DFT results

Sm3CoAlS7 (P63) / r²SCAN / maximum sphere-projected spin moment ms without 4f moments 2.44 μ_B / altermagnetic stabilisation energy, min E_other − min EAM -18 meV per magnetic atom
orthorhombic TmCrO3 / r²SCAN+U / maximum sphere-projected spin moment ms without 4f moments 2.37 μ_B / splitting between spin-up and spin-down bands averaged over the top 1 eV of filled states 0.022 eV / mean spin splitting ⟨ΔEs⟩ of the empty bands (lowest 1 eV) 0.015 eV / altermagnetic stabilisation energy, min E_other − min EAM 1.6 meV per magnetic atom
dysprosium cobalt germanide Dy2CoGe2 (C2/m) / r²SCAN / maximum sphere-projected spin moment ms without 4f moments 1.22 μ_B
dysprosium cobalt silicide Dy2CoSi2 (C2/m) / r²SCAN / maximum sphere-projected spin moment ms without 4f moments 1.07 μ_B